Computed values

* Y2N (P-3m1): r2SCAN meta-GGA theoretical energy band gap 0.00 eV
* Ba5Si2Te (I4/mcm): HSE06 hybrid DFT theoretical energy band gap 0.00 eV
* CuAu5In2 (Pmm2), +1% biaxial strain in the (010) plane: DFT (PBEsol) theoretical energy band gap 0.00 eV
* Ga3InP3Sb (Amm2): B1WC theoretical energy band gap 1.08 eV